Calculated properties

Mg8Cu2In in C2/m, #12 by r²SCAN → real part of the relative permittivity at 633 nm -27, optical dielectric constant (imaginary part, 633 nm) 15
Ni2Sb3Te in Pm, #6 by r²SCAN → real part of the relative permittivity at 633 nm 2.0, optical dielectric constant (imaginary part, 633 nm) 31
Sr2Ag3Al4Sn in P-4m2 by r²SCAN → real part of the relative permittivity at 633 nm -2.7, optical dielectric constant (imaginary part, 633 nm) 23
Bi5S7 in C2/m, #12 by r2SCAN+rVV10 → real part of the relative permittivity at 633 nm 17, optical dielectric constant (imaginary part, 633 nm) 4.8
La2RhIr3Ga4 in P-4m2, #115 by r²SCAN → real part of the relative permittivity at 633 nm 2.0, optical dielectric constant (imaginary part, 633 nm) 20
HfZrCo2 in P4/mmm by r²SCAN → real part of the relative permittivity at 633 nm 9.4, optical dielectric constant (imaginary part, 633 nm) 15
CaPdZn in Pnma, #62 by r²SCAN → real part of the relative permittivity at 633 nm -10, optical dielectric constant (imaginary part, 633 nm) 19
Fr4Pa3O10 in I4/mmm, #139 by r²SCAN → real part of the relative permittivity at 633 nm 3.4, optical dielectric constant (imaginary part, 633 nm) 0.54
Hf2In3 in P4/m, #83 by r²SCAN → real part of the relative permittivity at 633 nm 5.2, optical dielectric constant (imaginary part, 633 nm) 23
Mg3Zn3Ga in C2/m by r²SCAN → real part of the relative permittivity at 633 nm -23, optical dielectric constant (imaginary part, 633 nm) 35
SrZnBi2 in Pnma, #62 by r2SCAN+rVV10 → real part of the relative permittivity at 633 nm 9.9, optical dielectric constant (imaginary part, 633 nm) 12
NiCu2Au in P4/mmm by r²SCAN → real part of the relative permittivity at 633 nm -11, optical dielectric constant (imaginary part, 633 nm) 18
Pd4Cu5Au2 in C2/m by r²SCAN → real part of the relative permittivity at 633 nm -9.3, optical dielectric constant (imaginary part, 633 nm) 17
Sc4Bi2SbSe in P2/m by r2SCAN+rVV10 → real part of the relative permittivity at 633 nm 7.9, optical dielectric constant (imaginary part, 633 nm) 13
Ca3ScHf2As6 in C2/m by r²SCAN → real part of the relative permittivity at 633 nm 6.2, optical dielectric constant (imaginary part, 633 nm) 13
VWB3 in Cmcm, #63 by r²SCAN → real part of the relative permittivity at 633 nm -8.7, optical dielectric constant (imaginary part, 633 nm) 22